At the HSE06 hybrid DFT level, a defect pair of Sn incorporated on the Ga sublattice and antisite Ga on the As sublattice in zinc-blende GaAs (F4̄3m) (remark: Ga_As–Sn_Ga(0) can rearrange into a lower defect) shows a net spin moment (charge 0) of 1 μB. According to r2SCAN meta-GGA, Ni1 S3 Sr1 Zr1 (Cmcm) has an elastic constant (C11) of 176 GPa, an elastic constant (C12) of 51.1 GPa, an elastic constant (C13) of 31.4 GPa, an elastic constant (C22) of 117 GPa, an elastic constant (C23) of 47.1 GPa and an elastic constant (C33) of 181 GPa. At the r2SCAN meta-GGA level, Co4 Cu1 Ti5 (P4/mmm) shows a site moments (Cu) of -0.10 μB. At the r2SCAN meta-GGA level, RhPd3Ge2 (Pmc21) shows a mean Bader basin volume (Pd) of 15.6 Å³, a mean Bader basin volume (Rh) of 16.3 Å³ and a mean Bader basin volume (Ge) of 12.6 Å³.